DFT results

Crystal	Symmetry	Functional	Fraction of electron scattering due to polar phonons in the pure crystal at 900 K [%]	Ratio of the maximum n-type power factor along the best axis to the worst-axis power factor at the same carrier concentration (AMSET, 900 K)	n-type PF_max at 900 K (AMSET, best axis) [μW/(cm K²)]	Electrical conductivity σ calculated with AMSET for 10¹⁹ cm⁻³ electron doping at 900 K [S/cm]	μ_n from AMSET at 900 K and 10¹⁹ electrons/cm³ [cm2/V·s]
Ga2Cu2TeS3	#5	AMSET without the carriers' screening of phonons (r2SCAN's bands fitted to HSE06's, with spin-orbit coupling)	92	1.1	8.2	132	82